Computed values

## NaFe2OF5 in Pmc21, No. 26
r²SCAN+U results
volumetric mass density: 3.69 g cm⁻³

## MgAgCd in I4mm, No. 107, wavelength: 350, thickness: 10
GGA-PBEsol results
b*: -5
CIELAB chroma C*ab: 5
flat-surface solar absorptance: 24 %
visible light transmittance of a film 10 nm thick: 16 %
width of the energy window where the principal components of Re ε differ in sign: 0.00 eV
difference in reflectivity between polarization directions at a wavelength of 350 nm: 0 points

## BaPd2P4 in I4/mmm, No. 139
GGA-PBEsol results
λ × mean-squared phonon energy: 233 meV²
electron-phonon-coupling-weighted log-average phonon energy: 16.0 meV

## Th3Si(P2O7)4 in P1, No. 1
r²SCAN results
cell volume per atom: 14.4 Å^3/atom

## MgTaNbO6 in P21/c, No. 14
r²SCAN results
ΔHf: -3.07 eV atom⁻¹

## tetragonal lead titanium oxide in P4mm, No. 99, +2.4% (001) biaxial strain, out-of-plane dimension fixed
GGA-PBEsol results
⟨dNN⟩: 2.002 angstrom
shortest Pb–neighbor distance in the first coordination shell: 2.492 angstrom
longest Pb bond length in the first coordination shell: 2.864 angstrom

## TlPb3Se4 in Pm-3m, No. 221
r²SCAN results
volumetric mass density: 8.17 g cm⁻³
decomposition energy ΔEd (compound minus competing phases): 21 meV per atom
cohesion energy: 3.16 eV atom⁻¹
electronic DOS g(EF): 0.26 per eV per atom

## B-segregated Σ5(310) GB in Pt
VASP (PBEsol) results
EGB: 0.490 J m⁻²
embrittling energy: 0.070 eV per solute
segregation energy of the most weakly bound solute: -0.878 eV
expansion normal to the grain boundary: 0.615 angstrom

## GdPd2Bi in Fm-3m
GGA-PBE results
volumetric mass density: 11.29 g cm⁻³
decomposition energy ΔEd (compound minus competing phases): 79 meV per atom
cohesion energy: 4.13 eV atom⁻¹
electronic DOS g(EF): 0.35 per eV per atom

## Hf2GeSb3 in P-4m2, No. 115
r²SCAN results
volumetric mass density: 9.87 g cm⁻³
decomposition energy ΔEd (compound minus competing phases): 4 meV per atom
cohesion energy: 4.53 eV atom⁻¹
electronic DOS g(EF): 0.32 per eV per atom

## LiBeSb in P4/nmm, No. 129
AM05 results
reciprocal of the direction-averaged inverse hole effective mass: 0.224 m0

## KBe2H5 in C2, no spin
r²SCAN results
calculated electronic band gap: 5.33 eV

## defect chalcopyrite HgGa2Te4 in I-4
r²SCAN+rVV10 results
volumetric mass density: 6.34 g cm⁻³
decomposition energy ΔEd (compound minus competing phases): -20 meV per atom
cohesion energy: 2.75 eV atom⁻¹
measured: density = 6.481 g/cm³ (tetragonal defect chalcopyrite type, X-ray density)

## Ba2OI2 in Ibam
DD-r²SCANH with spin-orbit coupling results
calculated electronic band gap: 4.84 eV

## Cr3GeC in Cmcm, No. 63
GGA-PBEsol results
ΔHf: -0.13 eV atom⁻¹

## IrBr2F2 in Cmmm
rev-vdW-DF2 results
net magnetic moment μ: 0.00 Bohr magnetons per atom

## Zr3NbN4 in Pm-3m, No. 221, in the Ti3NbN4 lattice
GGA-PBEsol results
electron-phonon coupling parameter: 0.862
electron mean free path at 300 K: 6.688 nm

## ordered ZnSe0.5S0.5 in P-4m2, No. 115
r²SCAN, of the electrons alone results
RI: 2.430
birefringence: 0.000

## ordered Sc0.5In0.25Al0.25N in R-3m, No. 166
LAK results
calculated lowest direct band-gap energy E_dir: 2.805 eV

## HfWMoC3 in P3m1, No. 156
GGA-PBEsol results
ΔHf: -0.29 eV atom⁻¹

## calcium perrhenate in P-3m1, No. 164
HSE results
cell volume per atom: 20.5 Å^3/atom

## hexagonal Na3Sb in P63/mmc, -2% biaxial strain in the (0001) plane
PBE+D3(BJ) results
reciprocal of the direction-averaged inverse hole effective mass: 0.222 m0

## TiCuAl2 in P4/mmm, No. 123
GGA-PBEsol results
mean density of states in a window of roughly ±0.2 eV centred on EF: 0.455 states/eV per atom
average band velocity magnitude at EF: 4.613 10⁵ m/s
modulus of rigidity (Hill average): 81.29 GPa
Hill-averaged Young's modulus: 200.8 GPa
stiffness matrix element C11: 214.3 GPa
stiffness matrix element C12: 79.57 GPa

## SrAl2Si in Cmcm, No. 63
r²SCAN+rVV10 results
volumetric mass density: 3.17 g cm⁻³
cohesion energy: 3.91 eV atom⁻¹
electronic DOS g(EF): 0.256 per eV per atom